Calculated properties

KCu2TaS4 in Ama2 by r2SCAN shifted to the HSE06 gap → refractive index at long wavelengths 2.29, electronic permittivity 5.22, refractive index at 589 nm 2.43, birefringence at long wavelengths 0.110, birefringence at 589 nm 0.129, Abbe number 11
Zn₄In₂O₇ (zinc indium oxide) in P6₃/mmc by r2SCAN → electron density of states mass 0.21 m_e, effective density of conduction states at 300 K 2.5e+18 per cm³, distance to the next conduction band 0.13 eV, hole mass 3.7 m_e, hole density of states mass 5.6 m_e, effective density of valence states at 300 K 3.3e+20 per cm³
LaMg2Sn2 in P4/mmm by r2SCAN → volume 26.8 Å³/atom
Sr₂NbVO₆ (strontium niobium vanadium oxide) in I4/m by r2SCAN+U → elastic constant (C16) -2.0 GPa
Ba2Pd3ZnGe4 in P-4m2 by r2SCAN → resistivity times mean free path along worst axis 31.5 ×10⁻¹⁶ Ω m²
P63/mmc SrIn2P2(10-10) on F-43m InP(110) by r2SCAN+rVV10 → work of separation 0.825 J/m², shortest distance across 2.55 Å, interface dipole -0.956 eV
K2MnF6 in Fm-3m, (331) surface, ending in half a plane of F over half a plane of KF, half a plane of Mn, half a plane of KF, 2 F, half a plane of F and KF, from the bulk band edges by r2SCAN+U → surface ionization energy 8.90 eV
intermetallic CaPd₄CuGa₂ in R3̄m by r2SCAN → resistivity times mean free path along worst axis 17.3 ×10⁻¹⁶ Ω m²
InAlSe₂ (indium aluminum selenide) in Cm by r2SCAN+SOC → valence spin splitting 41 meV, conduction spin splitting 0.00 meV, conduction spin splitting coefficient α 0.21 eV Å
cesium dihydrogen phosphate (CsH₂PO₄) in P2₁/m by r2SCAN → elastic constant C33 38.1 GPa, elastic constant C44 10.6 GPa, elastic constant C66 9.2 GPa
intermetallic Pt₃Cu₈ in C2/m by r2SCAN → mean interband ε2 from 800 to 2500 nm 40
Y₂ZnS₄ (yttrium zinc sulfide) in Pnma, neutral vacant S site, Wyckoff 8d, x = 0.17, y = 0.52, z = 0.25, sulfur-rich growth by r2SCAN → unrelaxed formation energy 4.67 eV, change of net moment 0.0 μB